* In6I5Cl in C2/m, no. 12: r2SCAN+rVV10 volume 36.8 Å^3/atom